Computed values

Crystal, Symmetry, System, Theory, E_ads(H) from HSE06 [eV]
SrRuB, #129, (001) surface plane, the study of adsorption in HSE06 (starting from r2SCAN's structures), -0.343